First-principles data

AlInAs2 (112) [P-4m2] [zincblende (110)] on a ZnGa2O4 (110) [Fd-3m] substrate by r2SCAN+rVV10 with HSE06 band edges -> valence band offset (AlInAs2 relative to ZnGa2O4) 3.05 eV, conduction band offset (AlInAs2 relative to ZnGa2O4) 0.0320 eV
CrIn2O6Sc [R3], at a temperature of 600 K by r2SCAN+U -> lattice thermal conductivity κL of an individual 100 nm crystallite along the a axis 3.7 W m-1 K-1, lattice thermal conductivity along the b axis within a single 100 nm grain 3.7 W m-1 K-1, intragrain lattice thermal conductivity along c for a grain size of 100 nm 3.8 W m-1 K-1
PPdSr [P213] by r2SCAN -> 450 nm reflectance 37 %, 550 nm reflectance 44 %, 633 nm reflectance 41 %, 650 nm reflectance 39 %
AlCo2Hf (100) [Fm-3m], 2 Co termination above HfAl by r2SCAN -> work function Φ 4.31 eV
SrSc2O4 [Pnma], at 600 K by r2SCAN -> median group velocity of heat-carrying phonons along the direction of lowest thermal conductivity 3.3 km/s, median relaxation time τ of the heat carriers in the most thermally resistive direction 6.3 ps
As2CsGaZn [C2/m] by r2SCAN+rVV10 shifted to the HSE06 gap -> index of refraction at 589 nm almost perpendicular to the ab-plane 3.18, refractive index n along [010] at λ = 589 nm 3.34, refractive index at 589 nm for light polarized at 4° to a 3.79
KPbS2Tl [C2/m] by r2SCAN+rVV10 -> b-axis hole mass mh,b 0.15 m0, hole effective mass mh* at 3° from [001] 1.5 m0, mh* (3° from a*) 8.3 m0
Ga2NNb4 [Pbam] by r2SCAN -> Bader volume averaged over Nb sites 15.9 Å3, Bader volume averaged over Ga sites 18.1 Å3, Bader volume averaged over N sites 10.1 Å3
Cu4Hf3Sn2 [P-62m] by r2SCAN -> L* 77, CIELAB a* 1, CIELAB b* 3, CIELAB chroma 3
Cu2S3Ti [C2/m], holes by r2SCAN with spin–orbit coupling (remark: The undoped crystal's own electrons and holes change the coefficient by 10 μV/K or more up to 10¹⁹ per cm³ at 600 K and up to 10²⁰ at 900 K, and the second set's often at heavier doping and lower temperature too. Those values hang on the gap, and on giving electrons and holes the same relaxation time. r2SCAN usually makes a gap too narrow) -> Seebeck coefficient S at T = 900 K and doping concentration 1e+19 cm⁻³ 58 μV K⁻¹, Seebeck coefficient S at T = 900 K and doping concentration 1e+20 cm⁻³ 264 μV K⁻¹, Seebeck coefficient S at T = 900 K and doping concentration 1e+21 cm⁻³ 185 μV K⁻¹
NaBeBi [P4/nmm] by PBE0 -> computed minimum vertical band gap 1.502 eV
Hf4CuZn [P4/mcc], neutral Hf-on-Cu antisite, 24-atom cell, from the pure elements by r2SCAN -> energy of formation 1.15 eV
Cu2InS3 [Cc] by r2SCAN -> Cu 3d PDOS at EF (states/eV/Cu atom) 0.65, In 5s PDOS at EF (states/eV/In atom) 0.012, In 5p PDOS at EF (states/eV/In atom) 0.042, S 3p PDOS at EF (states/eV/S atom) 0.49
InNb4Se4Te4 [R3m] by r2SCAN+rVV10 -> average electron effective mass 5.60 m0
Ce2F4Te [R-3m] by r2SCAN+U -> size of the spin moment per cerium atom with spin-orbit interaction included 0.94 μ_B
B2FeInO6 [R-3] by r2SCAN+U -> ΔEf -2.28 eV per atom
V3Ge (110) [Pm-3n] on a Mg2Sn (110) [Fm-3m] substrate by r2SCAN+rVV10 -> closest atomic contact across the interface 2.71 Å, interfacial dipole -0.10 eV
MnP2Sc6 [P-62m] by r2SCAN -> imaginary part of the dielectric constant due to interband transitions at 0.5 eV 23, imaginary part of the dielectric constant due to interband transitions at 0.75 eV 34, imaginary part of the dielectric constant due to interband transitions at 1 eV 37, imaginary part of the dielectric constant due to interband transitions at 1.25 eV 25, imaginary part of the dielectric constant due to interband transitions at 1.5 eV 22, imaginary part of the dielectric constant due to interband transitions at 2 eV 13
C2CaF6O6S2 [R-3] by r2SCAN+rVV10 -> O NQCC (absolute value) 7.56 MHz, maximum oxygen nuclear quadrupole resonance (NQR) frequency 2.25 MHz, main component Vzz of the EFG tensor at F 27.7 ×10²¹ V/m², F quadrupolar asymmetry parameter ηQ 0.02
Sc2MgTiB4N2 [R-3m] by phonons alone in r2SCAN, at 300 K -> electron MFP at room temperature (r²SCAN, incl. SOC correction if any) 13.1 nm, phonon-limited electrical resistivity at room temperature 20.54 micro-ohm cm
BiCoO6Se (0001) [P-31c], half a layer of Bi termination above 3 O, from the bulk band edges by r2SCAN+U -> surface EA 2.99 eV
AuHfZn4 [P6/mmm], uniaxial [0001] strain of -2.4%, laterally clamped by PBEsol -> density of states within about 0.2 eV of the Fermi energy 0.342 states/eV per atom, energy relative to the unstrained structure 7.791 meV per atom, uniaxial stress (tension positive) -5.657 GPa
AgGaSTe (010) [Cc], t_film = 8.4 Å by r2SCAN -> surface EA 3.84 eV
chalcopyrite As2CdSi, point defect O_{As} by r2SCAN with HSE06 band edges -> zero-phonon transition energy for electron capture by the q = 0 defect 0.73 eV, structural relaxation energy after a defect of charge 0 captures an electron 0.63 eV, mean phonon energy ħω for electron capture at q = 0 14 meV, HR factor S, lower limit (e⁻ capture, charge state 0) 45.1, classical NMP barrier (e⁻ capture, initial charge state 0) 0.00 eV